Task: estimate the r²SCAN+rVV10 result for cubic InP(110)/rhombohedral CaCN2(11-20).
Answer: interface separation energy 0.856 J/m^2, minimum interfacial distance 2.33 Å and interface dipole barrier 1.55 eV

Task: estimate the r²SCAN+rVV10 result for trigonal Ta2C(0001)/tetragonal TaAs(101).
Answer: interface separation energy 4.29 J/m^2, minimum interfacial distance 2.45 Å and work function difference (Ta2C minus TaAs) 0.40 eV

Task: estimate the r²SCAN+rVV10 result for monoclinic Ag2SiS3(001)/rhombohedral TlSbTe2(10-14).
Answer: interface separation energy 0.57 J/m^2, minimum interfacial distance 2.76 Å and interface dipole barrier 0.77 eV

Task: estimate the r²SCAN+rVV10 result for B1 ErAs(100)/anti-ThCr2Si2-type Gd2BiO2(001), fit 2.
Answer: interface separation energy 1.74 J/m^2, minimum interfacial distance 2.93 Å and work function difference (ErAs minus Gd2BiO2) 0.138 eV

Q: What does r²SCAN+rVV10 give for Fe2P-type Pd2Si(11−21) with a Cu(001) overlayer?
A: The work of interfacial separation per unit area is 2.95 J/m^2, the adhesion work (no more than twice the surface energy of the metal) is 2.95 J/m^2, the wetting angle is 63 deg and the interfacial separation is 1.67 Å.

Task: estimate the r²SCAN+rVV10 result for tetragonal Ni2B(101)/hexagonal MoP(10-10).
Answer: interface separation energy 3.55 J/m^2, minimum interfacial distance 1.98 Å and work function difference (Ni2B minus MoP) -0.39 eV

Q: What does r²SCAN+rVV10 give for body-centered cubic K(110)/orthorhombic LaLuO3(001) (remark: this method failed a lab check: work of separation)?
A: The interface separation energy is 0.40 J/m^2.

Task: estimate the r²SCAN+rVV10 result for cubic BaZrO3(110)/tetragonal CdSnP2(110).
Answer: interface separation energy 1.16 J/m^2, minimum interfacial distance 2.07 Å and interface dipole barrier -1.28 eV